DFT results

Compound  Space group  Method  Result
Ga2AgZr  P4/mmm, No. 123  SOGGA  cell volume 67.63 Å³; number of atoms in the cell 4
ZrCaK2O4  F-43m, No. 216  DFT (PBE)  cell volume 860.9 Å³; number of formula units Z 4
Zn3CdS4  P-43m, No. 215  DFT (r2SCAN)  cell volume 167.4 Å³; number of formula units Z 1
Hg4SnSe5  I4/mmm  DFT-LDA  cell volume 457.0 Å³; number of atoms in the cell 20
ZrGeO4  I41/a  DFT (PBEsol)  cell volume 249.8 Å³; number of formula units Z 4
RuTaP  P-62m, No. 189  DFT (r2SCAN)  cell volume (9 atoms) 126.5 Å³
Mo2GeSi3  P4mm, No. 99  DFT-LDA  cell volume 81.04 Å³; number of formula units Z 1
beta-UO3  -  LAK  cell volume 630.8 Å³; number of formula units Z 10
CsAgO  I4/mmm  DFT (PBE)  cell volume (Z = 8) 683.8 Å³; volume per atom 28.49 Å³
Fe3Al2Pb  P-6m2  DFT (r2SCAN)  cell volume 98.69 Å³; number of atoms in the cell 6
OsB  Immm  DFT (PBEsol)  cell volume 83.17 Å³; number of atoms in the cell 8
ZrMg2Sm  Fm-3m, No. 225  DFT (r2SCAN)  cell volume (16 atoms) 404.2 Å³
SnLuO  P4/nmm, No. 129  DFT (r2SCAN)  cell volume (Z = 2) 115.0 Å³; volume per atom 19.17 Å³
WPb2  P6222  MACE-MPA-0 (machine-learned potential)  cell volume 199.7 Å³; number of formula units Z 3; volume per atom 22.19 Å³
Ni2V3Ge  Fd-3m, No. 227  DFT (PBE)  cell volume (Z = 16) 1249 Å³
H4MnSb3NS6  R3, No. 146  DFT (r2SCAN)  cell volume (hexagonal axes) 895.4 Å³; number of atoms in the cell 45
Sc10Ge3Si3  P-62m, No. 189  DFT (r2SCAN)  cell volume (16 atoms) 318.1 Å³
perovskite ZrBaS3  -  DFT (PBEsol)  cell volume 485.6 Å³; number of atoms in the cell 20; volume per atom 24.28 Å³
Ir2La6O  P21/c, No. 14  DFT (r2SCAN)  cell volume (18 atoms) 499.3 Å³
Ga3Sc2YN6  P-3m1, No. 164  PET-OMat-S (machine-learned potential)  cell volume (Z = 1) 134.3 Å³
HfSnO4  Cmmm  DFT (PBE)  cell volume 155.0 Å³; number of atoms in the cell 12
HfSiO4  I-4m2, No. 119  DFT (r2SCAN)  cell volume 134.2 Å³; number of formula units Z 2
monoclinic WO3  P21/c  DFT (PBE)  cell volume 439.8 Å³; number of formula units Z 8; volume per atom 13.74 Å³
KRb3Se2Br12  P-4m2, No. 115  DFT (PBE)  cell volume (18 atoms) 632.5 Å³